Calculated properties

## KIBr₄ (space group I4/mcm)
r2SCAN+rVV10 results
main component Vzz of the EFG tensor at K: 0.59 ×10²¹ V/m²
EFG asymmetry parameter η at the K site: 0.00
size of the K NMR quadrupolar coupling CQ: 0.861 MHz
frequency of the uppermost K NQR line: 0.430 MHz
main component Vzz of the EFG tensor at I: -163 ×10²¹ V/m²
EFG asymmetry parameter η at the I site: 0.01

## CdBeSe₂ (space group Pna2₁), Er incorporated on the Cd sublattice (Er_{Cd}), growth conditions giving the lowest defect formation energy
r2SCAN with HSE06 band edges results
remark: further charges may be stable
formation energy (EF = Eg/2): 1.02 eV